We ran r²SCAN+D3(BJ) on C₆H₆IP (P2₁/m, #11) and found that its volume of the unit cell (Z = 2) is 374.4 Å³ and its volume per atom is 13.37 Å³.
We ran LDA on cadmium oxide (Fm3̄m, #225) and found that its volume of the unit cell (8 atoms) is 100.5 Å³.
When BaAlBO₄ (Pna2₁, #33) is calculated with r2SCAN, the volume of the unit cell (28 atoms) is 353.1 Å³.
When TlPaNpO₆ (Imma, #74) is calculated with r2SCAN, the volume of the unit cell is 707.4 Å³ and the number of atoms in the cell is 36.
We ran PBEsol on Li3AgGa2Al3 (P-62m) and found that its volume of the unit cell is 142.0 Å³ and its number of formula units Z is 1.
We ran r2SCAN on Pb2IrO4 (P42/mbc) and found that its volume of the unit cell (Z = 4) is 464.8 Å³ and its volume per atom is 16.60 Å³.
We ran r2SCAN on magnesium silicon nitride (R3̄m, #166) and found that its volume of the unit cell (hexagonal axes, 12 atoms) is 100.7 Å³ and its volume per atom is 8.390 Å³.
When BiScO3 (R3m) is calculated with PBEsol, the volume of the unit cell (hexagonal axes) is 216.9 Å³, the number of atoms in the cell is 15 and the volume per atom is 14.46 Å³.